First-principles data

With r2SCAN meta-GGA, we obtain for nickel digermanide (NiGe2) (Cmce) a CV at 50 K of 20.7 J/(mol K), a CV at 100 K of 48.9 J/(mol K), a CV at 200 K of 66.6 J/(mol K), a CV at 298 K of 70.8 J/(mol K), a CV at 600 K of 73.8 J/(mol K) and a CV at 1000 K of 74.4 J/(mol K).

With r²SCAN+rVV10, we obtain for K3P11 (Pbcn) a CV at 50 K of 88 J/(mol K), a CV at 100 K of 165 J/(mol K), a CV at 200 K of 262 J/(mol K), a CV at 298 K of 302 J/(mol K), a CV at 600 K of 336 J/(mol K) and a CV at 1000 K of 344 J/(mol K).

Calculations on Li3AuS2 (Ibam) with r2SCAN meta-GGA yield a CV at 50 K of 30.0 J/(mol K), a CV at 100 K of 67.8 J/(mol K), a CV at 200 K of 114.6 J/(mol K), a CV at 298 K of 132.0 J/(mol K), a CV at 600 K of 144.6 J/(mol K) and a CV at 1000 K of 147.6 J/(mol K).

Calculations on LiHgPS4 (I-4) with r2SCAN meta-GGA yield a CV at 50 K of 48.3 J/(mol K), a CV at 100 K of 84.0 J/(mol K), a CV at 200 K of 129.5 J/(mol K), a CV at 298 K of 149.8 J/(mol K), a CV at 600 K of 167.3 J/(mol K) and a CV at 1000 K of 172.2 J/(mol K).

With r2SCAN meta-GGA, we obtain for calcium selenite (CaSeO3) (P2_1/c) a CV at 50 K of 17.5 J/(mol K), a CV at 100 K of 47.0 J/(mol K), a CV at 200 K of 80.5 J/(mol K), a CV at 298 K of 97.0 J/(mol K), a CV at 600 K of 115.5 J/(mol K) and a CV at 1000 K of 121.0 J/(mol K).

Calculations on RhSb (Pnma) with r2SCAN meta-GGA yield a CV at 50 K of 16.8 J/(mol K), a CV at 100 K of 35.4 J/(mol K), a CV at 200 K of 45.4 J/(mol K), a CV at 298 K of 47.8 J/(mol K), a CV at 600 K of 49.4 J/(mol K) and a CV at 1000 K of 49.6 J/(mol K).

Calculations on Bi3Se4Br (C2/m) with r²SCAN+rVV10 yield a CV at 50 K of 104.8 J/(mol K), a CV at 100 K of 161.6 J/(mol K), a CV at 200 K of 188.0 J/(mol K), a CV at 298 K of 194.4 J/(mol K), a CV at 600 K of 198.4 J/(mol K) and a CV at 1000 K of 199.2 J/(mol K).

Calculations on LiGeBO4 (I-4) with r2SCAN meta-GGA yield a CV at 50 K of 9.1 J/(mol K), a CV at 100 K of 31.5 J/(mol K), a CV at 200 K of 74.9 J/(mol K), a CV at 298 K of 105.7 J/(mol K), a CV at 600 K of 149.1 J/(mol K) and a CV at 1000 K of 164.5 J/(mol K).

With r2SCAN meta-GGA, we obtain for chalcopyrite AgInS2 (I-42d) a CV at 50 K of 37.6 J/(mol K), a CV at 100 K of 61.6 J/(mol K), a CV at 200 K of 85.2 J/(mol K), a CV at 298 K of 92.4 J/(mol K), a CV at 600 K of 98.0 J/(mol K) and a CV at 1000 K of 99.2 J/(mol K).

Calculations on Fe2Co3Ge (P-3m1) with r2SCAN meta-GGA yield a CV at 50 K of 18.0 J/(mol K), a CV at 100 K of 71.4 J/(mol K), a CV at 200 K of 121.2 J/(mol K), a CV at 298 K of 136.2 J/(mol K), a CV at 600 K of 145.8 J/(mol K) and a CV at 1000 K of 148.2 J/(mol K).

With r2SCAN meta-GGA, we obtain for Heusler Ru2ZrSn a CV at 50 K of 20.0 J/(mol K), a CV at 100 K of 60.0 J/(mol K), a CV at 200 K of 86.8 J/(mol K), a CV at 298 K of 93.6 J/(mol K), a CV at 600 K of 98.4 J/(mol K) and a CV at 1000 K of 99.2 J/(mol K).

With r²SCAN+rVV10, we obtain for KTlBr4 (Pnna) a CV at 50 K of 92.4 J/(mol K), a CV at 100 K of 126.0 J/(mol K), a CV at 200 K of 142.8 J/(mol K), a CV at 298 K of 146.4 J/(mol K), a CV at 600 K of 148.8 J/(mol K) and a CV at 1000 K of 149.4 J/(mol K).

Calculations on Gd2ZrO5 (Cmcm) with r2SCAN meta-GGA yield a CV at 50 K of 28.8 J/(mol K), a CV at 100 K of 72.8 J/(mol K), a CV at 200 K of 132.0 J/(mol K), a CV at 298 K of 160.8 J/(mol K), a CV at 600 K of 188.0 J/(mol K) and a CV at 1000 K of 195.2 J/(mol K).

Calculations on molybdic oxide (MoO3) (Pna2_1) with r2SCAN meta-GGA yield a CV at 50 K of 10.8 J/(mol K), a CV at 100 K of 30.4 J/(mol K), a CV at 200 K of 57.6 J/(mol K), a CV at 298 K of 72.0 J/(mol K), a CV at 600 K of 90.0 J/(mol K) and a CV at 1000 K of 96.0 J/(mol K). In the lab, MoO3 (Pnma) shows a heat capacity of 74.88 J/(mol K) (298.15 K).

Calculations on CrRh3 (Pm-3m) with r2SCAN meta-GGA yield a CV at 50 K of 19.2 J/(mol K), a CV at 100 K of 59.2 J/(mol K), a CV at 200 K of 86.8 J/(mol K), a CV at 298 K of 93.6 J/(mol K), a CV at 600 K of 98.0 J/(mol K) and a CV at 1000 K of 99.2 J/(mol K).

With r²SCAN+U, we obtain for SnVO(PO4) (P-1) a CV at 50 K of 24.8 J/(mol K), a CV at 100 K of 59.2 J/(mol K), a CV at 200 K of 110.4 J/(mol K), a CV at 298 K of 140.0 J/(mol K), a CV at 600 K of 177.6 J/(mol K) and a CV at 1000 K of 190.4 J/(mol K).